{"formula": "CrPd4", "sg": "I4/m", "xc": "r2SCAN", "remark": "not the ground state", "conventional cell volume [Å³]": 148.3, "number of atoms in the cell": 10}
{"formula": "SrSe3", "sg": "Pc", "xc": "PET-MAD-S 1.6 (machine-learned potential)", "unit-cell volume [Å³]": 232.0, "number of formula units Z": 2, "volume per atom [Å³]": 29.00}
{"formula": "Ag2BaSe2", "sg": "P-3m1", "xc": "PBE", "cell volume V [Å³]": 135.6, "number of formula units Z": 1}
{"formula": "Ga2Al3N4As", "sg": "Imm2", "xc": "PBEsol", "cell volume V [Å³]": 254.6, "number of formula units Z": 2}
{"formula": "Zn2SeS", "sg": "P-4m2", "xc": "r2SCANh", "unit cell volume [Å³]": 84.44, "number of formula units Z": 1}
{"formula": "Ti2Mo2S5Se3", "sg": "Cm", "xc": "r2SCAN+D3(BJ)", "cell volume [Å³]": 459.8, "number of formula units Z": 2}
{"formula": "TaCuAl", "sg": "I4mm", "xc": "PBEsol", "unit-cell volume (6 atoms) [Å³]": 86.71}
{"formula": "ZnMnF6", "sg": "R-3", "xc": "HSE06", "volume of the unit cell (hexagonal axes, Z = 3) [Å³]": 300.0}
{"formula": "ZrTaPd8", "sg": "Cmmm", "xc": "r2SCAN", "cell volume V (20 atoms) [Å³]": 316.1}
{"formula": "SnGeSi2O8", "sg": "P2/m", "xc": "PBEsol", "unit cell volume (12 atoms) [Å³]": 113.1}
{"formula": "Na4Mn5O10", "sg": "C2/m", "xc": "r2SCAN+U+rVV10", "unit cell volume (Z = 2) [Å³]": 412.3}
{"formula": "HfZrNb2O8", "sg": "Pmm2", "xc": "PBEsol", "unit cell volume [Å³]": 127.3, "number of formula units Z": 1}